DFT results

amorphous Ta90Ti10 oxide by r2SCAN+rVV10 (remark: a learned potential made the glass; this method failed its lab check; its conductivities tend to be low) -> vibrational thermal conductivity at 600 K in the Allen–Feldman model 0.796 W m⁻¹ K⁻¹
C₆H₁₀F₆N₂Si in P2/c, #13 by LDA -> conduction-band effective mass 2.20 m_0
ε-dititanium nitride in P4₂/mnm, #136, uniaxial strain ε = -0.75% along [110] by r²SCAN -> mean strain normal to the load axis 0.144 %
intermetallic Ti₆Ga₅Al in C2/m, #12 by r²SCAN -> magnetization M 0.00 Bohr magnetons per atom
potassium heptafluoroprotactinate(V) in C2/c, #15 by r²SCAN -> incompressibility 39 GPa
Ga₃AlAs₂Sb₂ in C2, #5, neutral arsenic-site vacancy (next to 2 Al and 2 Ga), 48-atom host supercell by r²SCAN -> mean radial displacement of the defect's first coordination shell (positive outward) -0.342 Å, max. displacement of host atoms 0.574 Å
CdZnO2 in Pmn21 by r²SCAN -> Cd-projected mean phonon frequency 120 cm^-1, Zn-projected mean phonon frequency 179 cm^-1, O-projected mean phonon frequency 419 cm^-1
SrCu2Zn9 in I41/amd by r²SCAN -> magnitude of CQ(Cu) 12.4 MHz, frequency of the uppermost Cu NQR line 6.38 MHz